Calculated properties

According to r²SCAN+U, a neutral vanadium monovacancy (v(V)) in V3Zn2O8 (C2/m) (2a site (0, 0, 0), V-rich conditions) has a change in total magnetic moment of 1 Bohr magnetons.
At the r2SCAN meta-GGA level, MoTiB2 (Amm2) shows an electron occupation of the 3d subshell per titanium atom of 2.8, a DOS-weighted average of E − EF over occupied Ti 3d states of -2.59 eV, an electron occupation of the 4d subshell per molybdenum atom of 5.2, a DOS-weighted average of E − EF over occupied Mo 4d states of -3.18 eV, an electron occupation of the 2p subshell per boron atom of 2.5 and a DOS-weighted average of E − EF over occupied B 2p states of -4.49 eV.